First-principles data

formula & space group & method & compression modulus [GPa] \\
\hline
GaAu$_3$Ba$_2$ & Pmm2, orthorhombic & DFT-PBEsol & 52 \\
AlRuCoTa & F-43m, cubic & DFT-r2SCAN & 228 \\
AuCu$_3$Ba$_3$Si$_2$ & P-62m, hexagonal & DFT-r2SCAN & 48 \\
SnZn$_2$Rh$_3$ & P4/mmm, tetragonal & DFT-r2SCAN & 188 \\
Sn$_2$PtNi & P-3m1, trigonal & DFT-r2SCAN & 134 \\
HfZnIn2 & P4/mmm & DFT-PBEsol & 97 \\
Fe3Al4Ge & P4/nmm & DFT-r2SCAN & 122 \\
Mn$_2$Li$_2$Na$_2$P$_2$S & I4mm, tetragonal & DFT-r2SCAN & 45 \\
RuTi$_3$ & Fm-3m, cubic & PET-OMat-S (machine-learned potential) & 133 \\
Pd2Si3 & P63/mmc & DFT-PBEsol & 153 \\
Ru$_2$La$_2$Ca$_3$ & C2/m, monoclinic & DFT-r2SCAN & 31 \\
CoZnBi$_2$O$_6$ & R3, rhombohedral & r²SCAN+U & 122 \\
double perovskite WFeCa$_2$O$_6$ & - & r²SCAN+U & 151 \\
RhCa$_2$BaO$_5$ & Immm, orthorhombic & DFT-r2SCAN & 131 \\
ZrLu$_2$O$_5$ & Cmcm, orthorhombic & DFT-r2SCAN & 159 \\
Zn$_4$ZrMg & P6/mmm, hexagonal & DFT-r2SCAN & 80 \\
Na$_4$OBr$_2$ & I4/mmm, tetragonal & DFT-r2SCAN & 28 \\
CrMg$_2$CaN$_4$ & Pmn2$_1$, orthorhombic & DFT-r2SCAN & 120 \\
AlGaO$_3$ & Pna2$_1$, orthorhombic & DFT-r2SCAN & 243 \\